Simulation summary

Compound & Symmetry & Method & Unit-cell volume [Å³] & Number of formula units Z \\
\hline
Nb6AlGa & Pm-3 & SevenNet-0 (machine-learned potential) & 140.8 & 1 \\